Computed values

Crystal & Symmetry & Method & Unit cell volume [Å³] & Number of formula units Z \\
\hline
ScRuP & Pnma & r²SCAN & 180.5 & 4 \\